First-principles data

Within r2SCAN, static, by perturbation theory, Ba3Y4O9 (barium yttrium oxide) [R32, rhombohedral] is found to have a maximum co-polarised NLO coefficient d in the static limit of 0.41 pm/V and a static Kurtz–Perry effective NLO coefficient dKP of 0.281 pm/V.